Ir28Zn28B in P3 by r²SCAN => conventional cell volume 784.9 Å³, number of atoms in the cell 57, volume per atom 13.77 Å³
theta-TaN in P-6m2 by r²SCAN => conventional cell volume 21.63 Å³, number of atoms in the cell 2, volume per atom 10.82 Å³
CsGaBiH in P3m1 by SevenNet-l3i5 (machine-learned potential) => conventional cell volume (4 atoms) 130.8 Å³
BaRhAsH in P4/nmm by r²SCAN => conventional cell volume (Z = 2) 164.4 Å³, volume per atom 20.55 Å³
Rb2NaNpF6 in P-1 by r²SCAN => conventional cell volume 184.6 Å³, number of atoms in the cell 10
In4Ga2AlP7 in R3m by PET-MAD-S 1.6 (machine-learned potential) => conventional cell volume (hexagonal axes, 42 atoms) 981.7 Å³
MgGeSb2 in I-42d by GGA-PBEsol => conventional cell volume (16 atoms) 498.9 Å³, volume per atom 31.18 Å³
TiTaNi2Al4 in Pmm2 by PET-OMat-S (machine-learned potential) => conventional cell volume 117.5 Å³, number of formula units Z 1
KCaBi in P4/nmm by r²SCAN => conventional cell volume 245.6 Å³, number of formula units Z 2
Pd6AgAu2 in C2/m by r²SCAN => conventional cell volume 282.8 Å³, number of formula units Z 2, volume per atom 15.71 Å³
CaLaTi2O6 in Fm-3m by MACE-MPA-0 (machine-learned potential) => conventional cell volume 483.8 Å³, number of formula units Z 4
LaGd3Pt4Bi4 in P-43m by r²SCAN => conventional cell volume (12 atoms) 313.8 Å³
C7H5ClN4O in P21/c by r2SCAN+rVV10 => conventional cell volume 781.9 Å³, number of atoms in the cell 72
Tl2Ag5O6 in P-31m by r²SCAN => conventional cell volume (Z = 1) 194.7 Å³
LiCuAl2 in Fm-3m by WC => conventional cell volume 217.2 Å³, number of formula units Z 4
Nb3Mo5 in Amm2 by GGA-PBEsol => conventional cell volume (16 atoms) 256.8 Å³
TiV5Cr2 in I4/mmm by HISS => conventional cell volume (Z = 2) 204.3 Å³
Ti3Nb3Al2C4 in P-3m1 by GGA-PBEsol => conventional cell volume 153.5 Å³, number of atoms in the cell 12
MgZnTiSnO6 in R3 by GGA-PBEsol => conventional cell volume (hexagonal axes, Z = 3) 325.5 Å³, volume per atom 10.85 Å³
Ta2AsP in Imm2 by PET-MAD-S 1.6 (machine-learned potential) => conventional cell volume 132.1 Å³, number of formula units Z 2, volume per atom 16.51 Å³
RbMgAs in P4/nmm by GGA-PBE => conventional cell volume 177.2 Å³, number of formula units Z 2
NiCo3Si4 in R3 by GGA-PBEsol => conventional cell volume (hexagonal axes) 255.9 Å³, number of formula units Z 3
LiPtSb in P63mc by r²SCAN => conventional cell volume 111.1 Å³, number of formula units Z 2
GeBiSbS4 in R3m by LDA => conventional cell volume (hexagonal axes) 472.4 Å³, number of atoms in the cell 21
Al8Te2Se3S3 in Cm by rev-vdW-DF2 => conventional cell volume 814.6 Å³, number of formula units Z 2
Cd2TeSe in P-4m2 by r²SCAN => conventional cell volume 127.8 Å³, number of formula units Z 1
ZrMoSi in Fmmm by GGA-PBEsol => conventional cell volume (24 atoms) 385.3 Å³
zinc metaborate (ZnB2O4) in C2/c by GGA-PBEsol => conventional cell volume (28 atoms) 224.7 Å³
AgGe2SiP4 in Fmm2 by r²SCAN => conventional cell volume 648.6 Å³, number of atoms in the cell 32, volume per atom 20.27 Å³
SnGeSi2O8 in Pm by rigid-ion Morse (force field) => conventional cell volume 113.5 Å³, number of atoms in the cell 12
Ba2Al2Se5 in C2/c by r²SCAN => conventional cell volume (Z = 4) 1106 Å³
Cr2Nb11O8 in I4/mmm by r²SCAN => conventional cell volume (42 atoms) 566.2 Å³, volume per atom 13.48 Å³